Compound & Symmetry & System & Theory & Remark & Result \\
\hline
Al2 Ir1 Si2 & C2/m & - & DFT (PBEsol) & - & shear modulus of elasticity 62 GPa; E 163 GPa \\
single-layer MoSe2 supported on TiN(100) & - & - & r2SCAN+rVV10 with HSE06 band edges & this method failed a lab check: a barrier's change between two contacts, against spectra & barrier height ΦBn 0.214 eV; barrier height ΦBp 1.591 eV \\
B20 rhodium monogermanide & - & - & HSE06 + spin-orbit coupling & - & S_undoped(300 K) with DOS scattering -9 uV/K; S_undoped(600 K) with DOS scattering -24 uV/K; S_undoped(900 K) with DOS scattering -34 uV/K \\
Ba1 Rh1 Si3 & I4mm & - & DFT (r2SCAN) & - & average volume per atom 19.4 Å³ per atom \\
P1 Pt3 Y1 & P4mm & -2% biaxial strain in the (001) plane & hybrid DFT (HSE06) & - & lowest zone-center optical phonon frequency (negative if imaginary) 81.69 cm⁻¹ \\
Ba1 Ge2 Rh2 (103) surface & I4/mmm & top layer Rh, then Ge & DFT (r2SCAN) & - & work function φ 3.51 eV \\
Ca1 Ge1 Hf1 O5 & C2/c & - & DFT (r2SCAN) & - & calculated E_gap 4.52 eV \\
C12H12Cl2N2Zn & P2_1/m & - & r2SCAN+rVV10 & - & mean atoms-in-molecules (AIM) basin volume for N 13.6 Å^3; mean atoms-in-molecules (AIM) basin volume for H 6.6 Å^3; mean atoms-in-molecules (AIM) basin volume for Zn 11.9 Å^3; mean atoms-in-molecules (AIM) basin volume for C 10.1 Å^3; mean atoms-in-molecules (AIM) basin volume for Cl 33.8 Å^3 \\